DFT results

LDA run on Cs5AuO2Se [No. 123] finished: cell volume V (9 atoms) = 307.0 Å³, volume per atom = 34.11 Å³